Within PBEsol, CaMg2Y3Te3Se3 (Cm, no. 8) is found to have a conventional cell volume (24 atoms) of 602.2 Å³.

MgSiV2O8 (Amm2) was studied in PBE, where its conventional cell volume equals 274.8 Å³ and its number of formula units Z equals 2.